Ce(HPO3)2 (space group P-3m1, no. 164)
functional: r2SCAN+rVV10
crystal density: 3.36 g cm⁻³
energy relative to competing phases: 120 meV per atom
cohesion energy: 5.29 eV per atom

CsAlS2 (space group P-43m, no. 215)
functional: r2SCAN
total magnetic moment per atom: 0.00 μB/atom

RbNa2SbS4 (space group I-42m, no. 121)
functional: r2SCAN+rVV10
crystal density: 2.85 g cm⁻³
energy relative to competing phases: -9 meV per atom
cohesion energy: 3.27 eV per atom

KNa2CuO2 (space group I4mm, no. 107)
functional: LDA
remark: doubtful
hole effective mass (harmonic mean over directions): 2.656 m₀

PbSn2O6 (space group P-31m)
functional: HSE06
calculated smallest direct gap: 1.28 eV

Ga3PAsSb (space group P3m1, no. 156), (11-20) facet, 6.1 Å thick film
functional: PBEsol
E_vac − E_VBM: 5.00 eV

Na2HfF6 (space group C2/c)
functional: r2SCAN
crystal density: 4.88 g cm⁻³
cohesion energy: 5.16 eV per atom

MgCdZnTe3 (space group P3m1, no. 156)
functional: SevenNet-l3i5 (machine-learned potential)
Hill shear modulus: 13.88 GPa
VRH Young's modulus: 36.93 GPa
elastic constant C11: 58.11 GPa
elastic constant C12: 26.77 GPa
elastic constant C13: 22.94 GPa
elastic constant C33: 64.86 GPa